Calculated properties

Sr₃Cu₃P₄O₁₆ [P2₁/c], Sr 3d5/2 photoelectron line; HSE06 hybrid DFT; E_B referred to the valence-band maximum (VBM): 129.86 eV
Y6Bi5Sb [C2/m]; r2SCAN+rVV10; barycentre of the filled part of the Sb 5s band referenced to the Fermi energy: -9.33 eV; number of electrons in occupied 5p states per Sb atom: 3.9; barycentre of the filled part of the Sb 5p band referenced to the Fermi energy: -2.47 eV
Sc-Ir-Ga compound ScIrGa [P6̄m2]; mBEEF; density of states within about 0.2 eV of the Fermi energy: 0.515 states/eV per atom; mean Fermi velocity ⟨v_F⟩: 5.002 10⁵ m/s
Hf-Zr-In compound HfZr₉In₂ [P4/mmm]; r2SCAN meta-GGA; nearest-neighbour spacing d(Zr–Zr): 3.13 Å; first-neighbor distance r(Hf–Zr): 3.17 Å; first-neighbor distance r(Zr–In): 3.17 Å
Ru₂Zn₂Cu₃NaO₁₂ [Pn3̄]; r2SCAN+U; density ρ: 6.07 g cm⁻³; ΔE vs. competing phases: 25 meV per atom
C₃H₁₁MnNO₈P₂ [P1̄]; r2SCAN+U+rVV10; effective hole mass parallel to b: 24 m0
Rb-Sn compound RbSn [I4₁/acd]; r2SCAN meta-GGA; theoretical dE_g^dir/d ln V: 1.91 eV; K: 13.0 GPa
skutterudite rhodium triantimonide; vdW-DF2; compression modulus: 64 GPa; vs experiment: bulk modulus = 95 GPa (skutterudite)
defect zinc-blende Si₃P₄, negative charge carriers (e⁻); HSE06 + SOC; thermopower at 900 K for a doping level of 1e+18 cm⁻³: -483 μV K⁻¹; thermopower at 900 K for a doping level of 1e+19 cm⁻³: -444 μV K⁻¹; thermopower at 900 K for a doping level of 1e+20 cm⁻³: -254 μV K⁻¹; thermopower at 900 K for a doping level of 1e+21 cm⁻³: -107 μV K⁻¹
BaCuP (barium copper phosphide) [Cmcm]; r2SCAN+rVV10; mean atoms-in-molecules (AIM) basin volume for Ba: 29.3 Å^3; mean atoms-in-molecules (AIM) basin volume for Cu: 18.1 Å^3; mean atoms-in-molecules (AIM) basin volume for P: 35.0 Å^3
PtSe₂F [P1̄]; r2SCAN+rVV10; formation energy relative to the convex hull: 115 meV per atom; atomisation energy per atom: 3.86 eV/atom; density ρ: 8.14 g cm⁻³; energy of formation including the spin-orbit interaction: -0.745 eV/atom
V-W compound VW [Fd3̄m]; DFT-LDA; V/N: 14 Å3/atom